First-principles data

We ran r²SCAN on BeAs2 (C2/c) and found that its vibrational entropy S_vib at T = 50 K is 5.7 J/(mol K), its vibrational entropy S_vib at T = 100 K is 20.7 J/(mol K), its vibrational entropy S_vib at T = 200 K is 49.8 J/(mol K), its vibrational entropy S_vib at T = 298 K is 72.3 J/(mol K), its vibrational entropy S_vib at T = 600 K is 119.4 J/(mol K) and its vibrational entropy S_vib at T = 1000 K is 156.3 J/(mol K).
We ran r²SCAN on Sc2Au2Al (P4/mbm) and found that its E above hull is 74 meV per atom, its atomization energy per atom is 4.46 eV/atom, its density of states at the Fermi level is 0.61 per eV per atom, its bare linear specific-heat coefficient γb is 7.15 mJ/(mol K²), its volumetric mass density is 8.74 g cm⁻³ and its formation enthalpy with spin-orbit coupling is -0.800 eV/atom.
We ran PBEsol+DMFT on Co7Ga3 (C2/m) and found that its electronic specific heat coefficient Cel/T is 138.4 mJ/(mol K²).
We ran r²SCAN on FeCu3 (P-6m2) and found that its E above hull is 95 meV per atom, its atomization energy per atom is 3.99 eV/atom, its density of states at the Fermi level is 0.42 per eV per atom, its bare linear specific-heat coefficient γb is 3.96 mJ/(mol K²) and its volumetric mass density is 8.79 g cm⁻³.
When ordered Zr0.75Ti0.25Au (P4mm) is calculated with r²SCAN, the E above hull is 41 meV per atom, the atomization energy per atom is 4.98 eV/atom, the density of states at the Fermi level is 0.52 per eV per atom, the bare linear specific-heat coefficient γb is 2.48 mJ/(mol K²), the volumetric mass density is 12 g cm⁻³ and the formation enthalpy with spin-orbit coupling is -0.571 eV/atom.
We ran PBEsol+DMFT on Ag2CdVTe4 (I-42m) and found that its electronic specific heat coefficient Cel/T is 32.104 mJ/(mol K²).
We ran r²SCAN on La2CuInS5 (Pnma) and found that its vibrational entropy S_vib at T = 50 K is 34.2 J/(mol K), its vibrational entropy S_vib at T = 100 K is 102.6 J/(mol K), its vibrational entropy S_vib at T = 200 K is 218.7 J/(mol K), its vibrational entropy S_vib at T = 298 K is 299.7 J/(mol K), its vibrational entropy S_vib at T = 600 K is 450.9 J/(mol K) and its vibrational entropy S_vib at T = 1000 K is 564.3 J/(mol K).
We ran r²SCAN+rVV10 on CrP2Se6 (R3) and found that its Cv(50 K) is 76.5 J/(mol K), its Cv(100 K) is 136.8 J/(mol K), its Cv(200 K) is 187.2 J/(mol K), its Cv(298 K) is 204.3 J/(mol K), its Cv(600 K) is 218.7 J/(mol K) and its Cv(1000 K) is 222.3 J/(mol K).
When AlNiCu4 (P4/mmm) is calculated with PBEsol+DMFT, the electronic specific heat coefficient Cel/T is 8.328 mJ/(mol K²).
When Ca2Au4Ga3Ge (P-4m2) is calculated with r²SCAN, the E above hull is 26 meV per atom, the atomization energy per atom is 3.58 eV/atom, the density of states at the Fermi level is 0.37 per eV per atom, the bare linear specific-heat coefficient γb is 8.7 mJ/(mol K²), the volumetric mass density is 9.37 g cm⁻³ and the formation enthalpy with spin-orbit coupling is -0.580 eV/atom.
We ran PBEsol+DMFT on beta-MnB and found that its electronic specific heat coefficient Cel/T is 19.496 mJ/(mol K²). Experimentally, it has a Sommerfeld coefficient of 5.48 mJ/(mol K²).
We ran PBEsol+DMFT on Ni2AuCu (C2/m) and found that its electronic specific heat coefficient Cel/T is 37.172 mJ/(mol K²).
When Ba2MnUTe6 (I4/m) is calculated with r²SCAN+rVV10, the E above hull is 108 meV per atom, the atomization energy per atom is 4.08 eV/atom, the density of states at the Fermi level is 0.21 per eV per atom, the bare linear specific-heat coefficient γb is 5.0 mJ/(mol K²), the volumetric mass density is 6.36 g cm⁻³ and the formation enthalpy with spin-orbit coupling is -1.195 eV/atom.
When RbCe2Se3 (P63/mmc) is calculated with r²SCAN+rVV10, the E above hull is 15 meV per atom, the atomization energy per atom is 4.98 eV/atom, the density of states at the Fermi level is 0.40 per eV per atom, the bare linear specific-heat coefficient γb is 5.64 mJ/(mol K²) and the volumetric mass density is 5.42 g cm⁻³.
We ran r²SCAN on YCu2In3 (P6/mmm) and found that its E above hull is 150 meV per atom, its atomization energy per atom is 3.39 eV/atom, its density of states at the Fermi level is 0.33 per eV per atom, its bare linear specific-heat coefficient γb is 4.62 mJ/(mol K²) and its volumetric mass density is 7.60 g cm⁻³.
When a-As0.22Sb0.22Te0.32Se0.24 is calculated with r²SCAN+rVV10 (remark: a learned potential made the glass), the vibrational entropy at 300 K is 5.58 k_B per atom and the zero-point vibrational energy (ZPVE) is 20.9 meV per atom.
When LaScTe3 (Pnma) is calculated with r²SCAN+rVV10, the vibrational entropy S_vib at T = 50 K is 38.0 J/(mol K), the vibrational entropy S_vib at T = 100 K is 94.0 J/(mol K), the vibrational entropy S_vib at T = 200 K is 169.5 J/(mol K), the vibrational entropy S_vib at T = 298 K is 217.0 J/(mol K), the vibrational entropy S_vib at T = 600 K is 303.0 J/(mol K) and the vibrational entropy S_vib at T = 1000 K is 366.5 J/(mol K).
When B2 YIn is calculated with r²SCAN, the Cv(50 K) is 25.2 J/(mol K), the Cv(100 K) is 40.4 J/(mol K), the Cv(200 K) is 47.2 J/(mol K), the Cv(298 K) is 48.6 J/(mol K), the Cv(600 K) is 49.6 J/(mol K) and the Cv(1000 K) is 49.8 J/(mol K).
When Y2RhGe2 (C2/m) is calculated with r²SCAN, the E above hull is 0.0 meV per atom, the atomization energy per atom is 5.32 eV/atom, the density of states at the Fermi level is 0.40 per eV per atom, the bare linear specific-heat coefficient γb is 4.70 mJ/(mol K²) and the volumetric mass density is 6.86 g cm⁻³.
We ran r²SCAN on Sr3Pd4Ga4 (I-43m) and found that its E above hull is 15 meV per atom, its atomization energy per atom is 3.74 eV/atom, its density of states at the Fermi level is 0.25 per eV per atom, its bare linear specific-heat coefficient γb is 6.5 mJ/(mol K²) and its volumetric mass density is 6.61 g cm⁻³.
We ran GGA-PBEsol on Te (P3121) (pressure: 0.5 GPa) and found that its frequency of the lowest Γ-point optical mode (negative values denote imaginary frequencies) is 80.09 1/cm, its average linear thermal expansion coefficient at 300 K is 12.70 ×10⁻⁶ K⁻¹, its linear thermal expansion coefficient perpendicular to the c axis at 300 K is 16.57 ×10⁻⁶ K⁻¹, its CTE ∥ c at 300 K is 4.961 ×10⁻⁶ K⁻¹, its macroscopic Grüneisen parameter at 300 K is 1.090 and its heat capacity at constant pressure (300 K) is 24.82 J/(mol K). As measured, Te (A8, P3121) at ambient pressure has a linear thermal expansion coefficient of 27.2 10⁻⁶/K (in the basal plane). As measured, Te (P3121) at ambient pressure has a Grüneisen parameter of 1.28 (thermodynamic). As measured, Te (hexagonal, P3121) at ambient pressure has a linear thermal expansion coefficient of 16.8 10⁻⁶/K. As measured, Te (rhombohedral, P3121) at ambient pressure has a heat capacity of 25.6 J/(mol K) (300 K). As measured, Te (trigonal, P3121) at ambient pressure has a linear thermal expansion coefficient of -1.6 10⁻⁶/K (single crystal, along c, 293 to 373 K).
We ran r²SCAN on YRu2CP (Cmcm) and found that its E above hull is 0.0 meV per atom, its atomization energy per atom is 6.33 eV/atom, its density of states at the Fermi level is 0.31 per eV per atom, its bare linear specific-heat coefficient γb is 3.60 mJ/(mol K²) and its volumetric mass density is 7.62 g cm⁻³.
We ran PBEsol+DMFT on Zr8FeNiCo2 (P422) and found that its electronic specific heat coefficient Cel/T is 42.56 mJ/(mol K²).
We ran PET-OMAD-S (machine-learned potential) on Mg2SnSiO6 (R3) and found that its average linear thermal expansion coefficient at 300 K is 8.774 ×10⁻⁶ K⁻¹, its linear thermal expansion coefficient perpendicular to the c axis at 300 K is 4.334 ×10⁻⁶ K⁻¹, its CTE ∥ c at 300 K is 17.66 ×10⁻⁶ K⁻¹, its macroscopic Grüneisen parameter at 300 K is 1.429, its heat capacity at constant pressure (300 K) is 178.5 J/(mol K) and its entropy S at T = 298.15 K is 140.9 J/(mol K).
When Pd9CuBi2 (P4/mmm) is calculated with r²SCAN, the E above hull is 18 meV per atom, the atomization energy per atom is 3.96 eV/atom, the density of states at the Fermi level is 0.68 per eV per atom, the bare linear specific-heat coefficient γb is 19.2 mJ/(mol K²), the volumetric mass density is 12.3 g cm⁻³ and the formation enthalpy with spin-orbit coupling is -0.143 eV/atom.
When Na21Ba14CaN6 (C2/m) is calculated with r²SCAN, the E above hull is 1 meV per atom, the atomization energy per atom is 2.25 eV/atom, the density of states at the Fermi level is 0.45 per eV per atom, the bare linear specific-heat coefficient γb is 44.5 mJ/(mol K²) and the volumetric mass density is 2.46 g cm⁻³.
We ran r²SCAN on Au4Zn3In (Pmma) and found that its E above hull is 67 meV per atom, its atomization energy per atom is 2.74 eV/atom, its density of states at the Fermi level is 0.22 per eV per atom, its bare linear specific-heat coefficient γb is 4.16 mJ/(mol K²), its volumetric mass density is 13.63 g cm⁻³ and its formation enthalpy with spin-orbit coupling is -0.182 eV/atom.
When SrCaPdGa (Amm2) is calculated with r²SCAN, the E above hull is 46 meV per atom, the atomization energy per atom is 3.29 eV/atom, the density of states at the Fermi level is 0.57 per eV per atom, the bare linear specific-heat coefficient γb is 5.36 mJ/(mol K²) and the volumetric mass density is 4.56 g cm⁻³.
We ran GGA-PBEsol on GaAl2As3 (C222) and found that its frequency of the lowest Γ-point optical mode (negative values denote imaginary frequencies) is 76.36 1/cm, its average linear thermal expansion coefficient at 300 K is 4.571 ×10⁻⁶ K⁻¹, its macroscopic Grüneisen parameter at 300 K is 0.599, its heat capacity at constant pressure (300 K) is 135.12 J/(mol K) and its entropy S at T = 298.15 K is 176.58 J/(mol K).
When ScRh3Zn2 (P-3m1) is calculated with r²SCAN, the E above hull is 0.0 meV per atom, the atomization energy per atom is 4.60 eV/atom, the density of states at the Fermi level is 0.45 per eV per atom, the bare linear specific-heat coefficient γb is 6.42 mJ/(mol K²) and the volumetric mass density is 9.42 g cm⁻³.
We ran self-consistent phonons (a learned potential corrected by r²SCAN, on DFT's structure as the potential relaxed it when warm) on RaPbO3 (Pm-3m) (temperature: 300) and found that its S_vib (300 K, SCPH, r2SCAN-corrected MLIP) is 155.5 J/(mol K), its dynamical stabilization temperature (SCPH, r2SCAN-corrected potential) is 0.0 K and its SCPH anharmonicity σ at T = 300 K excluding zero-point fluctuations (interatomic potential corrected to the r2SCAN level) is 0.27.
When Sr2SnO4 (Pbam) is calculated with r²SCAN, the vibrational entropy S_vib at T = 50 K is 9.8 J/(mol K), the vibrational entropy S_vib at T = 100 K is 39.9 J/(mol K), the vibrational entropy S_vib at T = 200 K is 104.3 J/(mol K), the vibrational entropy S_vib at T = 298 K is 157.5 J/(mol K), the vibrational entropy S_vib at T = 600 K is 266.7 J/(mol K) and the vibrational entropy S_vib at T = 1000 K is 353.5 J/(mol K).